Co3F10 (P21) by r2SCAN+U => net spin moment 0.00 μ_B/atom
Al4GeSiTe2 (Cm) by r2SCAN+rVV10 => net spin moment 0.00 μ_B/atom
PrSbO4 (P21/c) by r2SCAN+rVV10 (remark: 4f moments left out) => net spin moment 0.00 μ_B/atom
PbFe2O(BO3)2 (R32) by r2SCAN+U => net spin moment 0.00 μ_B/atom